compound; space group; case; method; remark; result; observed
Ti2ZnGa; P4/mmm; -; AM05; -; "mean density of states in a window of roughly ±0.2 eV centred on EF 0.909 states/eV per atom; Fermi-surface average of vF 2.981 10⁵ m/s"; -
CoIn3; P42/mnm; -; r²SCAN + spin-orbit coupling; The undoped crystal's own electrons and holes change the coefficient by 10 μV/K or more up to 10²¹ per cm³ at 300 K, up to 10²¹ at 600 K and up to 10²¹ at 900 K, and the second set's often at heavier doping and lower temperature too. Those values, of which some even have their sign reversed, hang on the overlap, and on giving electrons and holes the same relaxation time; "Seebeck coefficient along a at zero doping and T = 300 K -12 μV K⁻¹; Seebeck coefficient along a at zero doping and T = 600 K -29 μV K⁻¹; Seebeck coefficient along a at zero doping and T = 900 K -49 μV K⁻¹; intrinsic c-axis thermopower at room temperature 5 μV K⁻¹; intrinsic c-axis thermopower at 600 K -8 μV K⁻¹; intrinsic c-axis thermopower at 900 K -35 μV K⁻¹"; -
Cr6Ru; Cmmm; -; r2SCAN; -; E_form 0.1 eV per atom; -
V4NbSi4; I4/m; -; PET-OMat-S (machine-learned potential); without LO-TO splitting; top zone-centre optical mode 466 cm-1; -
CoSbS; Pbca; -; r2SCAN; -; "Co 3d PDOS per atom integrated over occupied states 7.9; occupied Co 3d band center relative to the valence band maximum -1.64 eV; Sb 5s PDOS per atom integrated over occupied states 1.7; occupied Sb 5s band center relative to the valence band maximum -9.37 eV; Sb 5p PDOS per atom integrated over occupied states 3.1; occupied Sb 5p band center relative to the valence band maximum -3.72 eV"; -
Cu2O; Fd-3m; -; r²SCAN+rVV10; -; E_form -0.2 eV per atom; Cu2O (Pn-3m): formation enthalpy -39.8 kcal/mol (298 K)
cubic NiSi2(111)/cubic ScN(100) junction; -; -; r²SCAN+rVV10; -; "shortest film–substrate distance 1.84 Å; dipole-induced potential shift at the interface 1.44 eV"; -
ordered MgS0.25Se0.75; Amm2; -; PBEsol; -; calculated band gap 2.5 eV; -
NaPuCO5; P63/mmc; (11-20) plane strained biaxially by +3.6%; PBEsol; -; out-of-plane strain normal to (11-20) -1.480 %; -
hcp Ni; P63/mmc; -; r2SCAN; -; "shear modulus 93 GPa; E 243 GPa"; Ni (Fm-3m): shear modulus 80 GPa, Young's modulus 207 GPa
MgZrSe3; P21/m; -; r²SCAN+rVV10; -; "elastic modulus c44 31.1 GPa; elastic modulus c55 30.2 GPa; elastic modulus c66 15.8 GPa; elastic modulus c15 2.9 GPa; elastic modulus c25 2.2 GPa; elastic modulus c35 17.5 GPa"; -
HfRh7As2; I4/mmm; -; r2SCAN; -; E_form -0.6 eV per atom; -
Mg30NiFeO32; P4/mmm; temperature: 300 K; r²SCAN+U; -; "frequency at which the normalised accumulated lattice thermal conductivity for 100 nm crystallites reaches 50% 168 cm-1; frequency at which the normalised accumulated lattice thermal conductivity for 100 nm crystallites reaches 90% 401 cm-1"; -
Sc3ZnGa; Cmcm; -; r2SCAN; -; "mean Bader atomic volume of scandium 14.5 Å³; mean Bader atomic volume of zinc 25.1 Å³; mean Bader atomic volume of gallium 28.6 Å³"; -
ordered CdTe0.25Se0.75; P-43m; selenium-on-cadmium antisite defect (Se_Cd); HSE06; -; FWHM at room temperature of the luminescence from electron capture by a centre of charge +1 0.42 eV; -
PbCdSnTe3; P3m1; -; r²SCAN+SOC; -; mean atomic volume 32 Å³ per atom; -